Computed values

Task: estimate the PET-OMAD-S (machine-learned potential) result for Cu₂HfScSi₂ (space group P2₁/m, No. 11) (ε_biax = +1.2% in the (100) plane).
Answer: energy difference ΔE with respect to the unstrained lattice 3.405 meV/atom and avg. in-plane stress (+ = tension) 3.015 GPa

Q: What does r2SCAN+rVV10 give for SbTbZr (space group I4/mmm, No. 139)?
A: The free-carrier plasma frequency is 3.18 eV, the root-mean-square Fermi velocity is 3.24 ×10⁵ m/s, the ρ·λ is 17.4 ×10⁻¹⁶ Ω m², the ω_p,min is 2.63 eV, the largest intraband plasma frequency is 3.42 eV and the best-axis ρλ is 15.2 ×10⁻¹⁶ Ω m².

Q: What does r2SCAN give for Ta5MoMn4 (space group P4/mmm)?
A: The free-carrier plasma frequency is 4.29 eV, the root-mean-square Fermi velocity is 4.19 ×10⁵ m/s, the ρ·λ is 14.1 ×10⁻¹⁶ Ω m², the ω_p,min is 3.52 eV, the largest intraband plasma frequency is 4.63 eV and the best-axis ρλ is 12.0 ×10⁻¹⁶ Ω m².

Q: What does PBEsol+DMFT at 600 K with a fixed double counting give for Mn3FeGe2 (space group Ibam)?
A: The magnetic-ion contribution to the states at the poorer edge of the DMFT gap (0 if there is no gap or a wide band sets it) is 0.00 % and the mean long-time local moment on manganese in dynamical mean-field theory is 3.12 μB.

Task: estimate the r2SCAN result for LaNi₂Zn₄ (space group P4₂/mnm, No. 136).
Answer: N(E_F) 0.45 per eV per atom

Q: What does r2SCAN+rVV10 give for HfKTe₃Tl (space group P2₁/m, No. 11)?
A: The V_zz at the Hf nucleus is -6.13 ×10²¹ V/m², the quadrupole asymmetry parameter for hafnium is 0.08, the absolute value of the nuclear quadrupole coupling constant of hafnium is 499 MHz and the highest nuclear quadrupole resonance frequency of hafnium is 107 MHz.

Task: estimate the r2SCAN result for AlFe₆Mn (space group Cmmm, No. 65).
Answer: calculated band gap 0.00 eV

Q: What does r2SCAN give for amorphous Ni64Al20P16 (remark: a learned potential made the glass)?
A: The harmonic heat capacity at 100 K is 0.254 kJ/(kg K), the harmonic heat capacity at 150 K is 0.354 kJ/(kg K), the harmonic heat capacity at 200 K is 0.411 kJ/(kg K), the harmonic heat capacity at 250 K is 0.444 kJ/(kg K), the harmonic heat capacity at room temperature is 0.465 kJ/(kg K) and the harmonic heat capacity at 400 K is 0.488 kJ/(kg K).

Q: What does r2SCAN+rVV10 give for C₈H₁₄F₂O₅ (space group P1̄, No. 2)?
A: The elastic stiffness C45 is 1.7 GPa, the elastic stiffness C46 is 2.3 GPa and the elastic stiffness C56 is 1.7 GPa.

Q: What does r2SCAN+rVV10 give for Ce₄S₄Te₃ (space group C2/m, No. 12)?
A: The conduction-band effective mass along the [101̄] axis is 0.50 m_e, the conduction-band effective mass along the [101] axis is 1.4 m_e and the electron effective mass along b is 2.1 m_e.

Q: What does PBE give for ZnCr2O4 (space group Fd-3m)?
A: The formation energy from the elements is -1.87 eV per atom.
In experiments on it, the formation enthalpy is -1548.1 kJ/mol (298 K).

Q: What does r2SCAN give for Co₅PdPt₂ (space group I4/mmm, No. 139)?
A: The ⟨ε_2^inter⟩ (800–2500 nm) is 41.